Task: estimate the PBEsol result for α-Sr.
Answer: unit cell volume 207.3 Å³, number of atoms in the cell 4 and volume per atom 51.83 Å³

Q: What does r²SCAN give for BaLa2TiN4 (Cmcm)?
A: The volume of the unit cell is 585.6 Å³ and the number of atoms in the cell is 32.